DFT results

[r2SCAN+rVV10] β-trilithium vanadate: net moment per formula unit = 0.00 μB
[DFT-r2SCAN] PbNbF₆ in #12: total magnetization per formula unit = 1.00 μ_B
[DFT-r2SCAN] Ba₂Mn₂Co₄Ni₄Be₃Si₃As₄ in #139: total magnetization per formula unit = 0.00 μ_B
[DFT-r2SCAN] alpha-beryllium dihydride: total spin moment per formula unit = 0.00 μB